Computed values

| Crystal | Space group | Theory | Result |
|---|---|---|---|
| YMg<sub>4</sub>Pt | Pmma | r2SCAN meta-GGA | volume of the unit cell 268.3 Å³; number of atoms in the cell 12 |
| RuFe | Cmmm | DFT (PBE) | volume of the unit cell 53.05 Å³; number of atoms in the cell 4 |
| In<sub>3</sub>AlP<sub>2</sub>Sb<sub>2</sub> | P-4m2 | DFT (PBEsol) | cell volume (8 atoms) 224.0 Å³; volume per atom 28.00 Å³ |
| Cu<sub>6</sub>SnGe | Pmm2 | r2SCAN meta-GGA | unit cell volume 105.8 Å³; number of formula units Z 1; volume per atom 13.22 Å³ |
| vanadium(IV) oxide (VO<sub>2</sub>) | Amm2 | r²SCAN+U | cell volume 118.3 Å³; number of formula units Z 4; volume per atom 9.860 Å³ |
| Ti<sub>3</sub>Co<sub>2</sub>Cu | P-3m1 | r²SCAN+rVV10 | unit cell volume (6 atoms) 81.54 Å³ |
| Nb<sub>7</sub>Ta | I4/mmm | OFR2 | unit cell volume (16 atoms) 282.9 Å³; volume per atom 17.68 Å³ |
| SmCo₃Ga₂ | P6/mmm, no. 191 | r2SCAN meta-GGA | unit cell volume 271.6 Å³; number of formula units Z 3; volume per atom 15.09 Å³ |
| AuSBr | P-1 | HSE06+D3(BJ) | cell volume 145.4 Å³; number of formula units Z 2 |
| silver selenogallate (AgGaSe<sub>2</sub>) | P-4m2 | r2SCAN meta-GGA | unit cell volume (Z = 1) 99.25 Å³ |
| L12 ScAl3 | Pm-3m | DFT-LDA | cell volume (4 atoms) 65.61 Å³ |
| Pb<sub>2</sub>SbF<sub>7</sub> | Cmcm | DFT (PBE) | unit cell volume (40 atoms) 686.8 Å³ |
| Ir<sub>8</sub>PdPt | P4/m | r2SCAN meta-GGA | volume of the conventional unit cell (10 atoms) 143.5 Å³ |
| copper selenophosphate (Cu<sub>3</sub>PSe<sub>4</sub>) | Pmn2<sub>1</sub> | r2SCAN meta-GGA | volume of the conventional unit cell (16 atoms) 326.4 Å³ |
| bcc molybdenum | - | SCAN | volume of the conventional unit cell (2 atoms) 31.08 Å³ |
| CsNF<sub>6</sub> | R-3m | r2SCAN meta-GGA | cell volume V (hexagonal axes) 384.7 Å³; number of formula units Z 3 |